| formula | space group | functional | calculated whole band gap of the insulating spin [eV] |
|---|---|---|---|
| AmPdRa2O6 | Fm-3m, No. 225 | r2SCAN meta-GGA | 1.95 |
| PuNiCe2S5 | Cmc21, No. 36 | r2SCAN meta-GGA | 0.30 |
| CdNaFr2F6 | Fm-3m, No. 225 | r2SCAN meta-GGA | 6.54 |
| Eu2Cl5 | C2/c | r2SCAN+rVV10 | 5.63 |
| Sr2MnReO6 | P21/c | r2SCAN+U | 1.08 |
| U3LaCs4Se8 | R-3m, No. 166 | r2SCAN+rVV10 | 2.66 |
| K2AuTeO6 | C2/m | r2SCAN meta-GGA | 2.44 |
| TiBeNaTe3 | P21/m, No. 11 | r2SCAN+rVV10 | 0.64 |
| MgCoRuO6 | P-31c | r2SCAN+U | 0.53 |
| MnAsSe | P21/c, No. 14 | r2SCAN meta-GGA | 0.93 |